First-principles data

the rubidium mercury manganese bromide Rb₃HgMn₂Br₉ in P-3m1, trigonal was studied in r²SCAN+U+rVV10, where its antiferromagnetic ordering temperature equals 34 K, its mean-field estimate of the ordering temperature equals 82 K and its Curie–Weiss temperature equals -172 K.